DFT results

O6SnSr2Ti (space group Pmm2) by DFT (PBEsol) => cell volume (Z = 1) 126.9 Å³